First-principles data

Compound & Space group & System & Method & Result \\
\hline
Co2Pt2Ni & Imm2, #44 & (001) plane strained biaxially by -1.5% & PBEsol+DMFT & electronic heat capacity coefficient γ 78.25 mJ/(mol K²) \\
Ag3Au5 & Cmmm, #65 & - & DFT (r2SCAN) & energy above hull 1 meV/atom; cohesive energy 3.28 eV/atom; states at Fermi level 0.25 per eV per atom; unenhanced Sommerfeld coefficient 4.72 mJ/(mol K²); density 15.61 g/cm³; formation energy with spin-orbit coupling -0.066 eV/atom \\